At the revTPSS level, orthorhombic Ta3 W1 [Immm] shows a conventional cell volume of 136.6 Å³, a number of formula units Z of 2 and a volume per atom of 17.08 Å³. At the AM05 level, tetragonal Cu2 O2 Sr1 [I41/amd] shows a conventional cell volume of 289.6 Å³ and a number of atoms in the cell of 20.